zinc-blende gallium(III) phosphide, Mg_Ga-H_i pair
functional: r2SCAN meta-GGA
metastable double acceptor level (-1/-2) above E_v: 1.04 eV

cobalt distannide (110) (I4/mcm) deposited on bismuth oxyfluoride (001) (P4/nmm)
functional: r²SCAN+rVV10
remark: this method failed a lab check: work of separation
work of separation (WoS): 0.42 J m⁻²

yttrium dodecaboride (100) (Fm-3m) deposited on tricalcium tungstate (010) (P21/c)
functional: r²SCAN+rVV10
remark: this method failed a lab check: work of separation
work of separation (WoS): 1.97 J m⁻²

Nd5CuBi3 (P63/mcm, no. 193)
functional: r²SCAN+rVV10
absolute value of the nuclear quadrupole coupling constant of bismuth: 99.9 MHz
position of the highest-frequency peak in the bismuth NQR spectrum: 15.2 MHz